Crystal & Space group & Functional & Result \\
\hline
Ba$_5$Sb$_3$ & P6$_3$/mcm, #193 & r2SCAN+rVV10 & shear modulus μ 15 GPa; Young's modulus 38 GPa \\
ZrNiAl-type AgErSn & - & r²SCAN & shear modulus μ 44 GPa; Young's modulus 112 GPa \\
AgAlGa$_2$Y & I-4m2, #119 & r²SCAN & shear modulus μ 55.9 GPa; Young's modulus 139 GPa; Poisson's ratio 0.24; volumetric mass density 6.37 g cm⁻³; hydrostatic bulk modulus 90.4 GPa; elastic anisotropy index Aᵁ 0.08 \\
AlCNSi & Pca2$_1$, #29 & r²SCAN & shear modulus μ 160 GPa; Young's modulus 385 GPa \\
DyCrO4 & I4122 & r2SCAN+U & shear modulus μ 52.0 GPa; Young's modulus 139 GPa; Poisson's ratio 0.34; volumetric mass density 5.88 g cm⁻³; hydrostatic bulk modulus 141 GPa; elastic anisotropy index Aᵁ 2.3 \\
Hf$_3$Rh$_4$Y & R-3m, #166 & r²SCAN & shear modulus μ 48.2 GPa; Young's modulus 128 GPa; Poisson's ratio 0.33; volumetric mass density 11.6 g cm⁻³; hydrostatic bulk modulus 112 GPa; elastic anisotropy index Aᵁ 0.69 \\
Nb$_4$Zn$_5$ & I4/mmm, #139 & r²SCAN & shear modulus μ 27.3 GPa; Young's modulus 76.6 GPa; Poisson's ratio 0.41; volumetric mass density 8.04 g cm⁻³; hydrostatic bulk modulus 132 GPa; elastic anisotropy index Aᵁ 7.0 \\
Sc2TiN3 & C2/m & r²SCAN & shear modulus μ 185 GPa; Young's modulus 442 GPa \\